Simulation summary

[HSE06] MnNi4Si4Ge2 (C2) (remark: another spin order may be lower): total spin moment = 4.48 μB/formula unit
[r2SCAN] Zr3Ti3B2S4 (P-6m2, No. 187): total magnetic moment per formula unit = 0.00 μB
[r²SCAN+rVV10] CuHf2PS6 (R3): net magnetic moment = 0.00 μB per formula unit
[r2SCAN] ScPd5Ge (P4/mmm): net magnetic moment = 0.00 μB per formula unit
[PBE0] CsPbLaF6 (cesium lead lanthanum fluoride) (P3, No. 143): magnetic moment = 0.00 μB/formula unit
[SOGGA] intermetallic ScTi3Co4Ni4 (Cm, No. 8) (remark: another spin order may be lower): net moment = 2.32 μB/formula unit
[r2SCAN] intermetallic LiLa2Rh2 (P4/mbm, No. 127) (remark: the magnetic order is undecided): net magnetic moment per f.u. = 0.41 μ_B
[LDA] intermetallic Pt5NiCu4 (P4/mmm, No. 123): magnetic moment = 1.20 μB per formula unit
[r2SCAN] intermetallic TiGaSn (Cmmm, No. 65): total spin moment = 0.00 μB per formula unit
[HSE06] Zn2HfO4 (zinc hafnium oxide) (C2/m, No. 12): magnetic moment = 0.00 μB/formula unit
[r2SCAN] CaMo6S8 (calcium molybdenum sulfide) (R-3, No. 148): total spin moment = 0.00 μB/formula unit
[r2SCAN] zinc telluride: M_tot = 0.00 μB per formula unit
[WC] intermetallic RuNiPtTi (F-43m, No. 216) (remark: another spin order may be lower): magnetic moment per formula unit = 0.62 μB
[r²SCAN+rVV10] Ba2CBi (Cc): magnetic moment = 0.00 μB per formula unit
[r²SCANh] NaAgGa2O4 (sodium silver gallium oxide) (P-3m1, No. 164): net moment per formula unit = 0.00 μB
[r²SCAN+SOC] intermetallic Cu2FeAl (Fm-3m, No. 225) (remark: not the ground state): magnetic moment = 2.95 μB per formula unit
[PBE] intermetallic LiMnNiSn (F-43m, No. 216): total spin moment = 4.0 μB per formula unit
[r2SCAN] GdHg (Pm-3m): magnetic moment per formula unit = 7.79 μB
[r2SCAN] ScBe (Pm-3m): total magnetic moment = 0.00 μB/formula unit
[r²SCAN+rVV10] Au2WTe4 (gold tungsten telluride) (I-42m, No. 121): net magnetic moment = 0.00 μB per formula unit
[SCAN] FeAlGe (I4mm) (remark: other calculations of this phase find no net moment): net magnetic moment per f.u. = 1.00 μ_B
[r²SCAN+rVV10] RbLuAgTe4 (rubidium lutetium silver telluride) (P4/nmm, No. 129): total spin moment per formula unit = 0.00 μB
[r2SCAN] Sr3Bi2O6 (strontium bismuth oxide) (R-3, No. 148): total spin moment per formula unit = 0.00 μB
[r2SCAN] intermetallic Ti3Nb13 (Amm2, No. 38): magnetic moment = 0.00 μB per formula unit
[r2SCAN] HfFeNi4 (F-43m): net magnetic moment per f.u. = 4.15 μ_B
[r2SCAN] NiMnCl4 (nickel manganese chloride) (Fdd2, No. 43): total spin moment per formula unit = 0.00 μB
[r2SCAN] intermetallic Ni5Zn (P6_3/mcm, No. 193): total spin moment = 2.7 μB/formula unit
[PBE0] LiPF6 (Fm-3m): total spin moment = 0.00 μB/formula unit
[r2SCAN] SmTiO2N (P2_1, No. 4) (remark: 4f moments left out): net magnetic moment = 0.00 μB/formula unit
[r²SCAN0] green phase BaTm2CuO5 (remark: in its own antiferromagnetic order; 4f moments left out): magnetic moment = 0.00 μB per formula unit
[r²SCAN+U] Co3O2(BO3) ludwigite: magnetic moment = 3.00 μB per formula unit
[r2SCAN] Fe3Al3Si2 (iron aluminum silicide) (P-1, No. 2): magnetic moment per formula unit = 0.00 μB